Computed values

| crystal | space group | theory | result |
|---|---|---|---|
| Rh3B2 | Imma | PBEsol | unit cell volume 224.4 Å³; number of atoms in the cell 20; volume per atom 11.22 Å³ |
| MgMnPtRh | #216 | LDA | volume of the unit cell 221.2 Å³; number of atoms in the cell 16 |
| CoPt2Ni2Si4 | P3m1 | LDA | conventional cell volume (9 atoms) 120.8 Å³ |
| AlSe3Y | #194 | PET-OMat-S+D3(BJ) (machine-learned potential) | unit cell volume (10 atoms) 251.5 Å³ |
| CoHf3Nb2Sb2Ti | #38 | OFR2 | conventional cell volume 337.2 Å³; number of atoms in the cell 18 |
| Cu3SeTaTe3 | #160 | r2SCAN | conventional cell volume (hexagonal axes) 614.2 Å³; number of formula units Z 3 |
| fluorite-type cobalt disilicide | - | MACE-MPA-0 (machine-learned potential) | cell volume (Z = 4) 155.6 Å³ |
| CuHf3N4 | #221 | r2SCAN | unit cell volume 89.57 Å³; number of atoms in the cell 8 |
| CaNaS3Tm | #12 | r2SCAN+rVV10 | unit cell volume 525.4 Å³; number of formula units Z 4 |
| Ba3O4Ra | #217 | r2SCAN | volume of the conventional unit cell 1398 Å³; number of formula units Z 8 |
| CaLaPtSi | #6 | PBEsol | unit cell volume (8 atoms) 194.0 Å³ |
| AlGaMg6 | #123 | r2SCAN | unit cell volume 163.1 Å³; number of formula units Z 1 |
| Sc3Pd4Zn2 | C2/m | r2SCAN | volume of the conventional unit cell 302.7 Å³; number of formula units Z 2 |
| Ni6Co2Mn6MoO24 | P-3 | HSE06 | volume of the unit cell 363.5 Å³; number of formula units Z 1 |
| Cs2Na2HfTe4 | C222 | AM05 | cell volume V 802.2 Å³; number of formula units Z 2; volume per atom 44.57 Å³ |
| O6TaTlZr | #102 | r2SCAN | unit cell volume (18 atoms) 233.8 Å³ |